First-principles data

trigonal Li1 S3 Si1 V1 (space group P-31m, no. 162) by r2SCAN+rVV10 → magnetic moment 0.00 μB/formula unit
tetragonal C2 Co2 La1 Y1 (space group P4₂/mcm, no. 132) by r²SCAN → magnetic moment 0.00 μB/formula unit
cubic Er4 Sb3 (space group I-43d, no. 220) by r2SCAN+rVV10 (remark: 4f moments left out; the magnetic order is undecided) → magnetic moment 0.79 μB/formula unit
MnPtSb (space group F-43m) by LDA → magnetic moment 4.00 μB/formula unit
rhombohedral VS₂ (vanadium(IV) sulfide) (space group R3m, no. 160) by PBE+D3(BJ) (remark: other calculations of this phase find no net moment) → magnetic moment 0.75 μB/formula unit
monoclinic KMgPO₄ (magnesium potassium phosphate) (space group P2₁/c, no. 14) by r²SCAN → magnetic moment 0.00 μB/formula unit
MgPdCuSi (space group F-43m) by r²SCAN → magnetic moment 0.00 μB/formula unit
orthorhombic VOCl (vanadium(III) oxide chloride) (space group Pmmn, no. 59) by r2SCANh (remark: in its own antiferromagnetic order) → magnetic moment 0.00 μB/formula unit
tetragonal Hg1 Mg1 S2 (space group I-42d, no. 122) by r²SCAN → magnetic moment 0.00 μB/formula unit
triclinic Ge1 O5 V1 Y1 (space group P-1, no. 2) by r²SCAN (remark: another spin order may be lower) → magnetic moment 2.0 μB/formula unit
infinite-layer LaNiO₂ by r2SCAN+SOC (remark: doubtful; other calculations of this phase find no net moment) → magnetic moment 0.92 μB/formula unit
La2NiGeO6 (space group R-3) by r²SCAN → magnetic moment 0.00 μB/formula unit
D03 Cu₃Al by r²SCAN → magnetic moment 0.00 μB/formula unit
osarsite (OsAsS) by r2SCAN+rVV10 → magnetic moment 0.00 μB/formula unit
monoclinic Au3 Bi1 Ca1 F2 (space group P2₁/c, no. 14) by r²SCAN → magnetic moment 0.00 μB/formula unit
BiCu15MgZn8Ge7S32 (space group P-4) by r²SCAN → magnetic moment 0.00 μB/formula unit
orthorhombic Ge8 Ru15 Ti9 (space group Amm2, no. 38) by r²SCAN → magnetic moment 0.00 μB/formula unit
tetragonal Cd5 Li6 Sb4 Sn1 (space group I-4, no. 82) by r2SCAN+rVV10 → magnetic moment 0.00 μB/formula unit
monoclinic Ga2 La2 N6 Sr1 Zr1 (space group Cc, no. 9) by r2SCAN+rVV10 → magnetic moment 0.00 μB/formula unit
orthorhombic Cd1 Lu6 O12 Sn1 (space group Pcca, no. 54) by HSE06 → magnetic moment 0.00 μB/formula unit
Li2HgSc2Te5 (space group P3m1) by r2SCAN+rVV10 → magnetic moment 0.00 μB/formula unit
rhombohedral Bi3 Cu2 O14 Sb3 (space group R-3m, no. 166) by r²SCAN → magnetic moment 2.00 μB/formula unit
Na6OsO6 (space group R-3) by r²SCAN → magnetic moment 0.00 μB/formula unit
trigonal Cr1 Ga1 Ge1 S5 (space group P3m1, no. 156) by r2SCAN+rVV10 (remark: the magnetic order is undecided) → magnetic moment 2.10 μB/formula unit
monoclinic Li1 O2 Tl3 (space group C2/m, no. 12) by r²SCAN → magnetic moment 0.00 μB/formula unit
tetragonal Co1 O4 Ru1 (space group I4₁md, no. 109) by r²SCAN (remark: the magnetic order is undecided) → magnetic moment 0.76 μB/formula unit
triclinic Na1 Ni4 O5 (space group P-1, no. 2) by r²SCAN → magnetic moment 0.00 μB/formula unit
BeSiO3 (space group P4122) by r²SCAN → magnetic moment 0.00 μB/formula unit
Hg2Re2O7 (space group Fd-3m) by PBE (remark: another spin order may be lower) → magnetic moment 1.25 μB/formula unit
orthorhombic Cl2 Cs1 In1 S1 (space group Pnma, no. 62) by r2SCAN+rVV10 → magnetic moment 0.00 μB/formula unit
orthorhombic Cs1 Cu1 Se3 Zr1 (space group Cmcm, no. 63) by HSE06 → magnetic moment 0.00 μB/formula unit
monoclinic In31 Pd1 Se16 Sn16 (space group P2, no. 3) by r2SCAN+rVV10 → magnetic moment 0.00 μB/formula unit